Sc4Mg3Hf (P4/mmm, No. 123) by r²SCAN -> magnetization M 0.00 μB/atom
Ir2Ga2Al (I4/mmm) by r²SCAN (remark: the magnetic order is undecided) -> magnetization M 0.16 μB/atom
K3Cu2RhF9 (C2/m) by r2SCAN+U -> magnetization M 0.07 μB/atom
CsPt4Ge3 (Cmcm) by r²SCAN -> magnetization M 0.00 μB/atom